Formula, Symmetry, Method, Remark, Result
Cr2Cs3I9, #160, PBE, -, total spin moment 0.00 μB per formula unit
WLaB4, #191, r2SCAN, -, total magnetic moment 0.00 μB per formula unit
Cr12BeGeO21, #146, r2SCAN+U, the magnetic order is undecided, magnetic moment 9.00 μB/formula unit
Ni2Pd2Pt6CoMn, #6, r2SCAN, another spin order may be lower, magnetic moment 10.49 μB/formula unit
GaMnLa2O6, #139, r2SCAN, -, total spin moment 4.0 μB/formula unit
Ta2BaO6, #162, r2SCAN, -, total spin moment 0.00 μB per formula unit
NbOBr3, #40, r2SCAN+rVV10, -, total magnetic moment 0.00 μB per formula unit
Al2InMn, #139, LDA, other calculations of this phase find no net moment, magnetic moment 1.78 μB/formula unit
Ni2PtFe2, #8, PBEsol, another spin order may be lower, M_tot 6.88 μB per formula unit
Ba2BO6N, #25, r2SCAN, -, magnetic moment per formula unit 0.00 μB
MnSi, #123, r2SCAN, -, magnetic moment per formula unit 0.00 μB
Ga2Ge7, #51, PBEsol, -, M_tot per f.u. 0.00 μ_B